First-principles data

Compound & Functional & kn [GPa/nm] & Shear stiffness Ks [GPa/nm] & gap between the layers' outermost nuclei [angstrom] \\
\hline
ThTe2I2 homobilayer & r²SCAN+rVV10 & 32.4 & 9.8 & 2.316 \\